Simulation summary

| Compound | Symmetry | Case | experiment | Method | Remark | E_vac − E_F [eV] |
|---|---|---|---|---|---|---|
| TaNb2B6 | P6/mmm | (0001) surface, ending in 2 B over Ta | - | r²SCAN | - | 6.25 |
| TaCu₃(102) slab | P4/mmm, #123 | - | - | r²SCAN | - | 4.62 |
| Mn3Pd | Immm | (31-1) surface | - | r²SCAN | - | 4.36 |
| IrGe₄(0001) slab | P3₁21, #152 | Ge-terminated, with Ir beneath | - | r²SCAN | - | 4.63 |
| ZrRuNiIn | F-43m | (110) surface, 6.7 Å film | - | HSE12s | - | 4.21 |
| Ta₇V₆(101̄1) slab | R3̄m, #166 | 12.9 Å thick layer | - | HSE06 | - | 4.07 |
| Sr₂HgGe(110) slab | Fm3̄m, #225 | 13.6 Å thick layer | - | AM05 | - | 2.09 |
| Y₄RhPt₃(010) slab | Pmm2, #25 | Y₂RhPt-terminated, with Y₂Pt₂ beneath | - | r²SCAN | - | 3.49 |
| AuZn₅(001) slab | P2₁/m, #11 | 11.3 Å thick layer | - | optB88-vdW | - | 4.12 |
| NiAl₆(112̄0) slab | R3̄, #148 | 11.0 Å thick layer | - | LDA | - | 4.17 |
| NiCu₃(001) slab | Cmmm, #65 | terminated by half a plane of NiCu, with 2 Cu beneath | - | r²SCAN | - | 4.50 |
| Ca₅Ag₂Ga(110) slab | I4/mcm, #140 | terminated by half a plane of Ca₄Ag₂, with Ag beneath | - | r²SCAN | - | 2.61 |
| Pd₅B(001) slab | P2₁/c, #14 | - | - | r²SCAN | - | 4.67 |
| Ca₂YbO₃(101̄2) slab | P3̄m1, #164 | - | - | r²SCAN | - | 2.47 |
| Fe3PtNi2 | - | (110) film, about 7 Å thick (on the ordered crystal's own axes), with Ru for the outermost Fe | - | HISS | doubtful | 4.88 |
| C40 TaSi₂(202̄1) slab | - | - | TaSi2 (P6222): work function = 4.71 eV (298 K) | r²SCAN | - | 4.43 |
| Mg₃Au₂Ag₂(0001) slab | R3̄m, #166 | 6.7 Å thick layer | - | GGA-PBEsol | doubtful | 3.93 |
| NbNi3 | P63/mmc | (10-10) surface, 8.8 Å film | - | MS-PBEl | - | 4.35 |
| Sc₃RhGa₃Si₂(101̄0) slab | P6̄2m, #189 | 5.7 Å thick layer | - | HSE12 | - | 3.70 |
| GaZr₄N₃(101̄2) slab | P6₃/mmc, #194 | - | - | r²SCAN | - | 3.04 |
| NbV3Cr4Al4 | P-3m1 | (11-20) surface | - | GGA-PBEsol | - | 4.63 |
| Ag2CuAsO4 | P1 | (112) surface, ending in half a plane of O over Ag2As | - | r²SCAN | - | 5.23 |
| TaVWSi₆(010) slab | Fmm2, #42 | 15.8 Å thick layer | - | r²SCAN | - | 4.30 |
| EuMo₆S₈(010) slab | P1̄, #2 | S-terminated, with MoS beneath | - | r²SCAN | - | 5.45 |
| LaCo₅P₃(001) slab | Cmcm, #63 | Co-terminated, with Co and P beneath | - | r²SCAN | - | 3.88 |
| LaYRuCu(110) slab | F4̄3m, #216 | 12.2 Å thick layer | - | HSEsol+SOC | - | 3.01 |
| Co₂NiGe₂(211) slab | Pmma, #51 | - | - | r²SCAN | - | 4.64 |
| InSb₂Te₄ | R3̄m, #166 | nanosheet, 2 ML | - | r²SCAN | - | 4.59 |
| Nb₄NiGa(201) slab | P4/mcc, #124 | NM calculation | - | r²SCAN | - | 4.00 |
| Pt₃Al(101) slab | I4/mcm, #140 | Pt-terminated, with PtAl beneath | - | r²SCAN | - | 5.15 |
| TaMo4 | I4/m | (132) surface | - | r²SCAN | - | 3.98 |
| V2C | Pbcn | (102) surface | - | r²SCAN | - | 4.72 |